Computed values

r²SCAN+rVV10 gives HfP₂S₈ [C2/m] a formation enthalpy of -0.6 eV atom⁻¹.
r2SCAN gives Co3Si [P63/mmc] a volume per atom of 11 Å3/atom.